Calculated properties

Within DFT (r2SCAN), Al1 O3 Ru1 (P2₁/c) is found to have a cell volume V (80 atoms) of 770.4 Å³.